Computed values

lanthanum copper nickel oxide La4CuNiO8 (Cmmm) by PET-OMat-S (machine-learned potential) => unit cell volume (28 atoms) 408.8 Å³
gallium bromide GaBr3 (P21/c) by revTPSS (remark: it relaxed far from the starting structure) => conventional cell volume (16 atoms) 852.5 Å³
Sc-Pd-Au-In compound Sc3PdAu2In3 (P-62m) by r2SCAN meta-GGA => unit cell volume (9 atoms) 179.0 Å³
Nb5W2 (R-3m) by DFT (PBEsol) => unit cell volume (hexagonal axes) 354.8 Å³, number of formula units Z 3, volume per atom 16.90 Å³
zirconium gallium nitride Zr3GaN (Cmcm) by DFT (PBEsol) => unit-cell volume (Z = 4) 334.9 Å³
copper lead fluoride CuPbF6 (P-1) by DFT (PBEsol) => unit-cell volume (8 atoms) 118.0 Å³, volume per atom 14.75 Å³
NaCl-type MnTe by r2SCAN+rVV10 => unit cell volume (Z = 4) 194.5 Å³
V-Mo-Ni compound VMoNi10 (P-1) by MACE-MPA-0 (machine-learned potential) => conventional cell volume (Z = 1) 136.8 Å³
La2MgSi2Te2 (R-3m) by r2SCAN meta-GGA => volume of the conventional unit cell (hexagonal axes, Z = 3) 556.5 Å³
rubidium sodium zinc telluride RbNaZnTe2 (C2/c) by HSE06 hybrid DFT => unit cell volume 720.5 Å³, number of formula units Z 4
niobium cobalt gallium germanide Nb2Co4GaGe (P4/mmm) by r2SCAN meta-GGA => cell volume V 104.4 Å³, number of formula units Z 1
Ni-Pd-Au-Sn compound NiPdAu2Sn8 (I4/mmm) by HSE06 hybrid DFT => unit-cell volume (Z = 2) 558.2 Å³, volume per atom 23.26 Å³
strontium iron lead oxide Sr3Fe2PbO9 (P-3m1) by PET-OMat-S (machine-learned potential) => cell volume (15 atoms) 197.1 Å³
lithium zinc fluoride Li2ZnF4 (C2/m) by r2SCAN+rVV10 => unit cell volume 156.8 Å³, number of formula units Z 2
Cs3SbSe3 (P213) by r2SCAN+rVV10 => unit cell volume 1175 Å³, number of atoms in the cell 28
magnesium zirconium nitride MgZrN2 (Pnma) by PET-OMat-S (machine-learned potential) => volume of the conventional unit cell (16 atoms) 215.4 Å³
LaNiBN (P4/nmm) by r2SCAN meta-GGA => unit cell volume (8 atoms) 103.8 Å³, volume per atom 12.98 Å³
Cu2HfS3 (P21/m) by r2SCAN meta-GGA => unit-cell volume 228.5 Å³, number of formula units Z 2, volume per atom 19.04 Å³
barium strontium ruthenium oxide BaSrRu2O6 (Amm2) by DFT (PBE) => unit cell volume 259.0 Å³, number of formula units Z 2, volume per atom 12.95 Å³
Cs3IO4 (I-43m) by r2SCAN meta-GGA => cell volume 424.5 Å³, number of atoms in the cell 16
hercynite (FeAl2O4) by HSEsol => cell volume V (56 atoms) 528.1 Å³, volume per atom 9.430 Å³
strontium tin titanium oxide Sr2SnTiO6 (I4/m) by PET-MAD-S 1.6 (machine-learned potential) => conventional cell volume 252.1 Å³, number of formula units Z 2
Ca-Cd-Al compound CaCdAl4 (F-43m) by PET-OMAD-S (machine-learned potential) => unit-cell volume 480.8 Å³, number of atoms in the cell 24, volume per atom 20.03 Å³
Al2B2P3As (P3m1) by r2SCAN meta-GGA => unit-cell volume 131.8 Å³, number of atoms in the cell 8, volume per atom 16.47 Å³
cadmium beryllium selenide Cd2Be3Se5 (I-4m2) by HSE06 hybrid DFT => unit cell volume (Z = 2) 425.8 Å³
Co3Sc2F15 (P2/m) by r2SCAN+U => unit cell volume 306.4 Å³, number of atoms in the cell 20, volume per atom 15.32 Å³
lanthanum manganese silicide LaMnSi2 (Cmcm) by DFT (PBEsol) => volume of the conventional unit cell (Z = 4) 287.2 Å³
ordered Cd0.5Zn0.5Se (Pmn21) by PET-MAD-S 1.6 (machine-learned potential) => volume of the conventional unit cell 204.7 Å³, number of atoms in the cell 8
InGaAlSbP4 (Pm) by r2SCAN meta-GGA => conventional cell volume 186.3 Å³, number of atoms in the cell 8
Rh-Pd-Cu-Zn compound RhPdCuZn (F-43m) by r2SCAN meta-GGA => unit-cell volume (16 atoms) 212.3 Å³
YIrBi (F-43m) by r2SCAN+rVV10 => cell volume 291.7 Å³, number of formula units Z 4
Hf3BN5 (R-3c) by r2SCAN meta-GGA => cell volume (hexagonal axes, 54 atoms) 669.6 Å³, volume per atom 12.40 Å³